First-principles data

- ZrTaV2Ge2 (P4mm): DFT (r2SCAN) plasma frequency 3.29 eV, rms Fermi velocity 4.05 ×10⁵ m/s, resistivity times mean free path 19.7 ×10⁻¹⁶ Ω m², lowest plasma frequency 2.71 eV, highest plasma frequency 3.55 eV, resistivity times mean free path along best axis 17.2 ×10⁻¹⁶ Ω m²